{"formula": "Zn5MgS2Te4", "sg": "P3m1", "xc": "MACE-MPA-0 (machine-learned potential)", "unit cell volume [Å³]": 329.2, "number of formula units Z": 1}
{"formula": "NaY2CuTe4 (sodium yttrium copper telluride)", "sg": "R3m", "xc": "r2SCAN+rVV10", "unit-cell volume (hexagonal axes) [Å³]": 705.4, "number of atoms in the cell": 24}
{"formula": "Ir10B (iridium boride)", "sg": "P3m1", "xc": "r2SCAN meta-GGA", "unit cell volume (11 atoms) [Å³]": 149.1, "volume per atom [Å³]": 13.55}
{"formula": "ZrAu2Al2 intermetallic", "sg": "I4/mmm", "xc": "r2SCAN meta-GGA", "cell volume V (10 atoms) [Å³]": 183.0}
{"formula": "LiCuTe (lithium copper telluride)", "sg": "P4/nmm", "xc": "r2SCAN meta-GGA", "volume of the unit cell (6 atoms) [Å³]": 123.2}
{"formula": "Mg6P3BrCl2", "sg": "R32", "xc": "DFT (PBE)", "unit-cell volume (hexagonal axes) [Å³]": 883.3, "number of atoms in the cell": 36}
{"formula": "LaCoGa3 intermetallic", "sg": "I4mm", "xc": "DFT-LDA", "unit-cell volume [Å³]": 179.1, "number of formula units Z": 2}
{"formula": "NbMo intermetallic", "sg": "Pm-3m", "xc": "DFT (PBEsol)", "cell volume (2 atoms) [Å³]": 32.58}
{"formula": "Ni4CaSiP2", "sg": "P4/mmm", "xc": "AM05", "unit cell volume [Å³]": 104.9, "number of formula units Z": 1}
{"formula": "In3Al2GaP3As3", "sg": "Cm", "xc": "DFT (PBEsol)", "unit cell volume (Z = 2) [Å³]": 577.9}
{"formula": "BaPdI4O12", "sg": "P1", "xc": "HSE06 hybrid DFT", "volume of the conventional unit cell [Å³]": 315.4, "number of formula units Z": 1}
{"formula": "Hf2NbSn intermetallic", "sg": "P4/mmm", "xc": "r2SCAN meta-GGA", "conventional cell volume [Å³]": 82.96, "number of formula units Z": 1}
{"formula": "NbAs (niobium arsenide)", "sg": "R3m", "xc": "HSE06 hybrid DFT", "volume of the unit cell (hexagonal axes) [Å³]": 209.5, "number of formula units Z": 6}
{"formula": "Cu3IrCd8 intermetallic", "sg": "Pm-3m", "xc": "HISS", "conventional cell volume (12 atoms) [Å³]": 250.3}
{"formula": "MnP-type RhGe", "xc": "HSE06 hybrid DFT", "unit cell volume [Å³]": 118.6, "number of atoms in the cell": 8, "volume per atom [Å³]": 14.82}
{"formula": "In2V2O7", "sg": "Fd-3m", "xc": "r2SCAN+U", "unit cell volume (Z = 8) [Å³]": 953.9}
{"formula": "YCuGeS3", "sg": "P21/m", "xc": "SG4", "volume of the unit cell [Å³]": 237.2, "number of atoms in the cell": 12}
{"formula": "RbBrF2", "sg": "P63/mmc", "xc": "SevenNet-0 (machine-learned potential)", "cell volume V [Å³]": 224.5, "number of formula units Z": 2}
{"formula": "Sc6PtS2", "sg": "P-62m", "xc": "r2SCAN+SOC", "conventional cell volume [Å³]": 171.0, "number of atoms in the cell": 9, "volume per atom [Å³]": 19.00}
{"formula": "CrAg3O4Br", "sg": "P4/nmm", "xc": "PET-MAD-S 1.6 (machine-learned potential)", "unit cell volume (18 atoms) [Å³]": 296.9}
{"formula": "Ta4NbVN6 (tantalum niobium vanadium nitride)", "sg": "P3", "xc": "BLYP", "conventional cell volume (Z = 1) [Å³]": 139.7}
{"formula": "Ga7AlP8 (gallium aluminum phosphide)", "sg": "P3m1", "xc": "GFN1-xTB (tight binding)", "unit cell volume [Å³]": 358.1, "number of formula units Z": 1}
{"formula": "HfZr2C2", "sg": "C2/m", "xc": "optB88-vdW", "volume of the conventional unit cell (10 atoms) [Å³]": 155.2}
{"formula": "VNO5", "sg": "P4/nmm", "xc": "r2SCAN+D3(BJ)", "volume of the conventional unit cell (14 atoms) [Å³]": 142.0}
{"formula": "TiNi6Si3Ge", "sg": "Amm2", "xc": "HSE06 hybrid DFT", "unit cell volume (22 atoms) [Å³]": 261.5, "volume per atom [Å³]": 11.88}
{"formula": "BaTeSe", "sg": "C2", "xc": "r2SCAN+rVV10", "volume of the conventional unit cell [Å³]": 441.7, "number of formula units Z": 4, "volume per atom [Å³]": 36.81}
{"formula": "ScAgS2 (scandium silver sulfide)", "sg": "P3m1", "xc": "HSE06 hybrid DFT", "volume of the conventional unit cell (4 atoms) [Å³]": 84.04, "volume per atom [Å³]": 21.01}
{"formula": "TaCdPbSb (tantalum cadmium lead antimonide)", "sg": "P4/nmm", "xc": "r2SCAN meta-GGA", "unit cell volume [Å³]": 191.4, "number of formula units Z": 2, "volume per atom [Å³]": 23.92}
{"formula": "Zn2SiO4", "sg": "I-42m", "xc": "r2SCAN meta-GGA", "volume of the conventional unit cell (14 atoms) [Å³]": 171.8}
{"formula": "Si6GeSn5", "sg": "Cm", "xc": "PBE+D3(BJ)", "unit cell volume (24 atoms) [Å³]": 669.7}
{"formula": "Al2Si (aluminum silicide)", "sg": "P-3m1", "xc": "r2SCAN meta-GGA", "cell volume (Z = 1) [Å³]": 45.39}
{"formula": "Zr3N", "sg": "R-3c", "xc": "SevenNet-l3i5 (machine-learned potential)", "cell volume V (hexagonal axes, 24 atoms) [Å³]": 443.3}